Simulation summary

We ran DFT (r2SCAN) on Ba2MnHfTe5 (Cmc21) and found that its critical temperature for antiferromagnetic order is 20 K, its magnetic ordering temperature in the mean-field approximation is 107 K, its Curie–Weiss temperature is -105 K, its energy width of the spin-wave spectrum is 12 meV and its maximum spin wave speed c_max is 7.7 km s⁻¹.

When Bi2FeGaO6 (#1) is calculated with DFT (r2SCAN), the critical temperature for antiferromagnetic order is 136 K, the magnetic ordering temperature in the mean-field approximation is 409 K, the Curie–Weiss temperature is -419 K, the energy width of the spin-wave spectrum is 44 meV, the maximum spin wave speed c_max is 24 km s⁻¹ and the lowest magnon propagation speed is 6.5 km s⁻¹.